Computed values

At the DFT (PBEsol) level, trigonal ordered GaP0.5As0.5 [P3m1, No. 156] shows an elastic stiffness constant C33 of 170.7 GPa, an elastic stiffness constant C44 of 38.30 GPa, a Hill-averaged Poisson ratio of 0.243, a theoretical Vickers hardness (H_v, empirical model) of 7.134 GPa, an aggregate compressional wave velocity V_P of 5.404 km s⁻¹ and a transverse elastic wave velocity in the polycrystal of 3.147 km s⁻¹.
At the DFT (PBEsol) level, trigonal MoTi2CN2 [P3m1, No. 156] shows an elastic stiffness constant C33 of 500.2 GPa, an elastic stiffness constant C44 of 209.8 GPa, a polarization-averaged intraband plasma energy of 5.856 eV, an ω_p (basal plane) of 6.097 eV, a c-axis unscreened plasma energy of 5.342 eV and a directionally averaged resistivity–mean free path product of 8.031 10⁻¹⁶ Ω m².
At the DFT (PBEsol) level, trigonal AlBaSiH [P3m1, No. 156] (under uniaxial strain of -0.8% in the [0001] direction) shows an elastic stiffness constant C33 of 64.64 GPa, an elastic stiffness constant C44 of 45.90 GPa, an energy difference ΔE with respect to the unstrained lattice of 0.252 meV atom⁻¹, an applied uniaxial stress (σ > 0 for tension) of -0.444 GPa, a Hill-averaged Poisson ratio of 0.193 and an aggregate compressional wave velocity V_P of 5.271 km s⁻¹.
According to DFT (r2SCAN), HfVNb2N4 [P-6m2] has an elastic stiffness constant C33 of 655.0 GPa, an elastic stiffness constant C44 of 153.0 GPa, a Hill-averaged Poisson ratio of 0.250, an aggregate compressional wave velocity V_P of 7.705 km s⁻¹, a transverse elastic wave velocity in the polycrystal of 4.448 km s⁻¹ and a Debye temperature derived from elastic moduli of 674.2 K.
At the DFT (PBEsol) level, In3AlP4 [P-4m2] shows an elastic stiffness constant C33 of 100.4 GPa, an elastic stiffness constant C44 of 46.03 GPa, a Hill-averaged Poisson ratio of 0.289, a theoretical Vickers hardness (H_v, empirical model) of 5.277 GPa, an aggregate compressional wave velocity V_P of 5.251 km s⁻¹ and a transverse elastic wave velocity in the polycrystal of 2.859 km s⁻¹.
According to DFT (PBEsol), epsilon-HfH2 [I4/mmm] has an elastic stiffness constant C33 of 183.5 GPa, an elastic stiffness constant C44 of 43.56 GPa, a polarization-averaged intraband plasma energy of 4.035 eV, an ω_p (basal plane) of 3.991 eV, a c-axis unscreened plasma energy of 4.122 eV and a directionally averaged resistivity–mean free path product of 18.81 10⁻¹⁶ Ω m².
At the DFT (PBE) level, Ge3C [P3m1] shows an elastic stiffness constant C33 of 211.2 GPa and an elastic stiffness constant C44 of 48.95 GPa.
According to DFT (PBEsol), rhombohedral potassium bismuth sulfide (KBiS2) [R-3m, No. 166] has an elastic stiffness constant C33 of 64.50 GPa, an elastic stiffness constant C44 of 26.67 GPa, a Hill-averaged Poisson ratio of 0.254, an aggregate compressional wave velocity V_P of 3.908 km s⁻¹, a transverse elastic wave velocity in the polycrystal of 2.244 km s⁻¹ and a Debye temperature derived from elastic moduli of 248.6 K.
At the DFT (PBEsol) level, AlBNAs [R3m] (-1% uniaxial strain along [0001]) shows an elastic stiffness constant C33 of 363.2 GPa, an elastic stiffness constant C44 of 72.12 GPa, an energy difference ΔE with respect to the unstrained lattice of 1.332 meV atom⁻¹, an applied uniaxial stress (σ > 0 for tension) of -3.457 GPa, a Hill-averaged Poisson ratio of 0.228 and an aggregate compressional wave velocity V_P of 8.312 km s⁻¹.
At the DFT (PBEsol) level, tetragonal Nb2TaHfN4 [P4mm, No. 99] shows an elastic stiffness constant C33 of 540.3 GPa, an elastic stiffness constant C44 of 90.67 GPa, a Hill-averaged Poisson ratio of 0.308, an aggregate compressional wave velocity V_P of 6.612 km s⁻¹, a transverse elastic wave velocity in the polycrystal of 3.481 km s⁻¹ and a Debye temperature derived from elastic moduli of 525.4 K.
According to DFT (PBEsol), Na2Zn [I4/mcm] has an elastic stiffness constant C33 of 58.92 GPa, an elastic stiffness constant C44 of 8.58 GPa, a polarization-averaged intraband plasma energy of 5.291 eV, an ω_p (basal plane) of 4.226 eV, a c-axis unscreened plasma energy of 6.947 eV and a directionally averaged resistivity–mean free path product of 15.05 10⁻¹⁶ Ω m².
According to DFT (PBEsol), trigonal Al2W3ZrC2 [P3m1, No. 156] has an elastic stiffness constant C33 of 329.4 GPa, an elastic stiffness constant C44 of 149.5 GPa, a Hill-averaged Poisson ratio of 0.246, an aggregate compressional wave velocity V_P of 5.774 km s⁻¹, a transverse elastic wave velocity in the polycrystal of 3.349 km s⁻¹ and a Debye temperature derived from elastic moduli of 460.7 K.
According to DFT (PBEsol), tetragonal zirconium dihydride has an elastic stiffness constant C33 of 158.7 GPa, an elastic stiffness constant C44 of 39.82 GPa, a Hill-averaged Poisson ratio of 0.380, an aggregate compressional wave velocity V_P of 5.737 km s⁻¹, a transverse elastic wave velocity in the polycrystal of 2.528 km s⁻¹ and a Debye temperature derived from elastic moduli of 409.7 K.
According to DFT (PBEsol), rhombohedral B2PSb [R3m, No. 160] (+1% biaxial strain parallel to (0001)) has an elastic stiffness constant C33 of 309.7 GPa, an elastic stiffness constant C44 of 97.84 GPa, an energy difference ΔE with respect to the unstrained lattice of 2.853 meV atom⁻¹, an average of the two in-plane principal stresses (tension taken as positive) of 3.105 GPa, a Hill-averaged Poisson ratio of 0.158 and an aggregate compressional wave velocity V_P of 7.337 km s⁻¹.
At the DFT (PBEsol) level, tetragonal HgCs2O2 [I4/mmm, No. 139] shows an elastic stiffness constant C33 of 59.00 GPa, an elastic stiffness constant C44 of 7.82 GPa, a Hill-averaged Poisson ratio of 0.330, an aggregate compressional wave velocity V_P of 2.479 km s⁻¹, a transverse elastic wave velocity in the polycrystal of 1.248 km s⁻¹ and a Debye temperature derived from elastic moduli of 138.1 K.
According to DFT (PBEsol), rhombohedral germanium carbide (GeC) [R-3m, No. 166] (under uniaxial strain of +2.4% in the [0001] direction) has an elastic stiffness constant C33 of 357.0 GPa, an elastic stiffness constant C44 of 93.58 GPa, an energy difference ΔE with respect to the unstrained lattice of 8.475 meV atom⁻¹, an applied uniaxial stress (σ > 0 for tension) of 9.199 GPa, a Hill-averaged Poisson ratio of 0.160 and an aggregate compressional wave velocity V_P of 7.515 km s⁻¹.